With r2SCAN, we obtain for Zr2CoSi2 [C2/m] a shortest Co–Si bond length of 2.26 Å and a shortest Zr–Si bond length of 2.70 Å.